First-principles data

Within DFT (r2SCAN), the O 1s photoelectron line of γ-tantalum oxide nitride (reference: IrO2, in space group 136) is found to have an E_B referred to the valence-band maximum (VBM) of 528.68 eV, a core-level shift of -1.32 eV, an initial-state core-level shift of -2.52 eV and a relaxation contribution to the binding energy shift of 1.20 eV. Within DFT (r2SCAN), the K 2p photoelectron line of KAs4O6Br (P6/mmm) (reference: potassium, in space group 229) is found to have an E_B referred to the valence-band maximum (VBM) of 292.02 eV, a core-level shift of -2.58 eV, an initial-state core-level shift of -4.20 eV and a relaxation contribution to the binding energy shift of 1.62 eV. The Ca 2p photoelectron line of SnCaBa (Pnma) (reference: calcium, in space group 225) was studied in DFT (r2SCAN), where its E_B referred to the valence-band maximum (VBM) equals 345.72 eV, its core-level shift equals -0.48 eV, its initial-state core-level shift equals -0.91 eV and its relaxation contribution to the binding energy shift equals 0.43 eV. The Sr 3d5/2 photoelectron line of SrNb2O6 (strontium metaniobate) (P-31m) was studied in hybrid DFT (HSE06), where its E_B referred to the valence-band maximum (VBM) equals 129.06 eV. The Ta 4f7/2 photoelectron line of Ni3Ta2S8 (Pbam) was studied in hybrid DFT (HSE06), where its E_B referred to the valence-band maximum (VBM) equals 22.94 eV. Within hybrid DFT (HSE06), the Nb 3d5/2 photoelectron line of fersmite (calcium metaniobate) is found to have an E_B referred to the valence-band maximum (VBM) of 202.67 eV. Within hybrid DFT (HSE06), the B 1s photoelectron line of gamma-elemental boron is found to have an E_B referred to the valence-band maximum (VBM) of 187.05 eV. The Mn 2p3/2 photoelectron line of VMnBiO5 (P-1) was studied in hybrid DFT (HSE06), where its E_B referred to the valence-band maximum (VBM) equals 637.78 eV. The Sb 3d5/2 photoelectron line of InSbS3 (Pnma) was studied in hybrid DFT (HSE06), where its E_B referred to the valence-band maximum (VBM) equals 525.71 eV. The Mo 3d5/2 photoelectron line of Mo2O3 (dimolybdenum trioxide) (R-3c) was studied in r2SCAN+U, where its E_B referred to the valence-band maximum (VBM) equals 229.14 eV. The Se 3d5/2 photoelectron line of CoK6Se4 (P63mc) was studied in hybrid DFT (HSE06), where its E_B referred to the valence-band maximum (VBM) equals 51.55 eV. The Sb 3d5/2 core level of Sb4Se3S3 (P21/m) was studied in hybrid DFT (HSE06), where its E_B referred to the valence-band maximum (VBM) equals 525.80 eV. The Si 2p3/2 core level of 3C-SiC (F-43m) was studied in hybrid DFT (HSE06), where its E_B referred to the valence-band maximum (VBM) equals 98.77 eV. Within DFT (r2SCAN), the P 2p photoelectron line of chalcopyrite cadmium tin diphosphide (reference: CoP, in space group 62) is found to have an E_B referred to the valence-band maximum (VBM) of 127.89 eV, a core-level shift of -1.61 eV, an initial-state core-level shift of -1.89 eV and a relaxation contribution to the binding energy shift of 0.28 eV. The O 1s core level of WO3 (P4/nmm) (reference: IrO2, in space group 136) was studied in DFT (r2SCAN), where its E_B referred to the valence-band maximum (VBM) equals 528.48 eV, its core-level shift equals -1.52 eV, its initial-state core-level shift equals -2.61 eV and its relaxation contribution to the binding energy shift equals 1.09 eV. Within hybrid DFT (HSE06), the Ta 4f7/2 photoelectron line of MgTa2O6 (magnesium ditantalate) (P42/mnm) is found to have an E_B referred to the valence-band maximum (VBM) of 23.19 eV. The Sb 3d photoelectron line of InSbSe3 (Pnma) (reference: antimony, in space group 166) was studied in DFT (r2SCAN), where its E_B referred to the valence-band maximum (VBM) equals 528.47 eV, its core-level shift equals 0.27 eV, its initial-state core-level shift equals -0.37 eV and its relaxation contribution to the binding energy shift equals 0.64 eV. Within hybrid DFT (HSE06), the Sc 2p3/2 photoelectron line of WSc6O12 (R-3) is found to have an E_B referred to the valence-band maximum (VBM) of 397.76 eV. Within hybrid DFT (HSE06), the Ba 3d5/2 photoelectron line of AgBaSeF (P4/nmm) is found to have an E_B referred to the valence-band maximum (VBM) of 775.42 eV. Within hybrid DFT (HSE06), the Sn 3d5/2 photoelectron line of SnTiO4 (I41md) is found to have an E_B referred to the valence-band maximum (VBM) of 481.08 eV. Within hybrid DFT (HSE06), the Ga 2p3/2 photoelectron line of ordered Ga0.875Al0.125Sb (F-43m) is found to have an E_B referred to the valence-band maximum (VBM) of 1113.89 eV. The Fe 2p3/2 photoelectron line of FeSr2O3Br (P4/nmm) was studied in r2SCAN+U, where its E_B referred to the valence-band maximum (VBM) equals 711.22 eV. Within hybrid DFT (HSE06), the Al 2p3/2 core level of InAlSb2 (I-42d) is found to have an E_B referred to the valence-band maximum (VBM) of 72.99 eV. The Bi 4f7/2 photoelectron line of Fe4Bi2O9 (Pbam) was studied in hybrid DFT (HSE06), where its E_B referred to the valence-band maximum (VBM) equals 155.32 eV. The Ta 4f7/2 photoelectron line of Sr2Ta2O7 (strontium pyrotantalate) (Cmcm) was studied in hybrid DFT (HSE06), where its E_B referred to the valence-band maximum (VBM) equals 22.75 eV. The Nb 3d photoelectron line of orthorhombic barium metaniobate (C2221) (reference: niobium, in space group 229) was studied in DFT (r2SCAN), where its E_B referred to the valence-band maximum (VBM) equals 204.49 eV, its core-level shift equals 2.19 eV, its initial-state core-level shift equals 0.42 eV and its relaxation contribution to the binding energy shift equals 1.77 eV. The O 1s photoelectron line of CaWO4 (calcium wolframate) (I41/a) was studied in hybrid DFT (HSE06), where its E_B referred to the valence-band maximum (VBM) equals 526.68 eV. Within DFT (r2SCAN), the Ge 3d core level of SnGe7Te8 (R3m) (reference: germanium, in space group 227) is found to have an E_B referred to the valence-band maximum (VBM) of 29.94 eV, a core-level shift of 0.58 eV, an initial-state core-level shift of 0.64 eV and a relaxation contribution to the binding energy shift of -0.06 eV. Within DFT (r2SCAN), the O 1s core level of V2O5 (C2/m) (reference: IrO2, in space group 136) is found to have an E_B referred to the valence-band maximum (VBM) of 528.02 eV, a core-level shift of -1.98 eV, an initial-state core-level shift of -2.90 eV and a relaxation contribution to the binding energy shift of 0.92 eV. Within DFT (r2SCAN), the Bi 4f photoelectron line of rhombohedral bismuth triselenide (reference: bismuth, in space group 166) is found to have an E_B referred to the valence-band maximum (VBM) of 157.63 eV, a core-level shift of 0.63 eV, an initial-state core-level shift of 0.32 eV and a relaxation contribution to the binding energy shift of 0.31 eV. Within hybrid DFT (HSE06), the N 1s photoelectron line of pyrite-type GeN2 (Pa-3) is found to have an E_B referred to the valence-band maximum (VBM) of 397.24 eV. Within hybrid DFT (HSE06), the Sn 3d5/2 photoelectron line of CaSnB2O6 (R-3) is found to have an E_B referred to the valence-band maximum (VBM) of 481.19 eV.